Simulation summary

[r²SCAN] CdPb3 (Pm-3m): unit cell volume (4 atoms) = 117.3 Å³
[SevenNet-0 (machine-learned potential)] L21 VCo2Si: unit cell volume (Z = 4) = 182.5 Å³
[HSE06] CsCoO2 (I-42d): unit cell volume = 288.5 Å³, number of formula units Z = 4
[r2SCAN+rVV10] RbInS2 (I4/mcm): unit cell volume (16 atoms) = 428.5 Å³
[EAM (force field)] NiPt (Imm2): unit cell volume = 202.4 Å³, number of atoms in the cell = 16
[r²SCAN] Sc5Bi3S (P63/mcm): unit cell volume = 405.4 Å³, number of atoms in the cell = 18
[PBEsol] cubic Laves phase HfZn2: unit cell volume (24 atoms) = 378.1 Å³
[EAM (force field)] Fe2PdPtNi4 (Pmm2): unit cell volume (8 atoms) = 95.23 Å³
[optB86b-vdW] BaMgSi (P4/nmm): unit cell volume (6 atoms) = 165.8 Å³
[PET-OMAD-S (machine-learned potential)] HfGe2TiO8 (Cmmm): unit cell volume = 249.7 Å³, number of formula units Z = 2
[r2SCAN+U] K2NaWF6 (Fm-3m): unit cell volume (40 atoms) = 618.0 Å³
[r²SCAN] La3Rh9SiB5 (P-6m2): unit cell volume (Z = 1) = 255.1 Å³
[r2SCAN+rVV10] RbCuHgS2 (Cccm): unit cell volume = 460.0 Å³, number of atoms in the cell = 20
[r²SCAN] HfMn3Rh4 (Im-3m): unit cell volume (Z = 2) = 236.8 Å³
[PBE] LuOBr (P4/nmm): unit cell volume = 136.0 Å³, number of atoms in the cell = 6
[HSE06] WSiO5 (C2/c): unit cell volume (Z = 4) = 359.2 Å³
[r²SCAN] Sc3AlO (Pmmm): unit cell volume = 85.70 Å³, number of atoms in the cell = 5
[r2SCAN+U] ZnCr2PaO8 (F222): unit cell volume = 598.1 Å³, number of atoms in the cell = 48
[MACE-MPA-0 (machine-learned potential)] NaP (P4/mmm): unit cell volume (Z = 1) = 36.77 Å³
[PET-OMat (a learned potential that was trained on PBE), at its own relaxed structure and not DFT's] MgO (Fm-3m): unit cell volume = 77.12 Å³, number of atoms in the cell = 8
[PBEsol] Ti3SiRu4 (Im-3m): unit cell volume = 217.0 Å³, number of formula units Z = 2
[SevenNet-l3i5 (machine-learned potential)] ScPb2TaSe6 (Fm-3m): unit cell volume = 1098 Å³, number of formula units Z = 4
[PET-OMat-S (machine-learned potential)] Ca6SeTeS4 (C2): unit cell volume = 609.9 Å³, number of atoms in the cell = 24, volume per atom = 25.41 Å³
[r2SCAN+D3(BJ)] AlGa2N3 (P-3m1): unit cell volume = 184.5 Å³, number of formula units Z = 2, volume per atom = 15.37 Å³
[MACE-MPA-0 (machine-learned potential)] WAu5Zn2 (Fmmm): unit cell volume = 541.7 Å³, number of atoms in the cell = 32
[MACE-MPA-0 (machine-learned potential)] Ta2WN3 (P-6): unit cell volume = 64.90 Å³, number of atoms in the cell = 6, volume per atom = 10.82 Å³
[r2SCAN+SOC] LaTaGe (P4/nmm): unit cell volume = 140.9 Å³, number of atoms in the cell = 6
[r²SCAN] CdS (R3m): unit cell volume (hexagonal axes, 24 atoms) = 609.4 Å³
[PBEsol] Nb2Te3 (P2_1/m): unit cell volume (10 atoms) = 235.4 Å³, volume per atom = 23.54 Å³
[optB86b-vdW] CoB (Pnma): unit cell volume (8 atoms) = 61.36 Å³
[r²SCAN] Pd2CuH3 (Imm2): unit cell volume = 105.8 Å³, number of formula units Z = 2
[HSE06+D3] SiSe2 (P-3m1): unit cell volume = 64.79 Å³, number of formula units Z = 1, volume per atom = 21.60 Å³